Computed values

* PtSe2 on WSSe: r2SCAN+rVV10 with HSE06 band edges (remark: this method failed a lab check: barrier for holes) valence-band offset (bottom layer minus the top layer) 0.558 eV
* HfSe₃/PbI₂ bilayer: r2SCAN+rVV10 with HSE06 band edges (remark: this method failed a lab check: barrier for holes) valence-band offset (bottom layer minus the top layer) -1.107 eV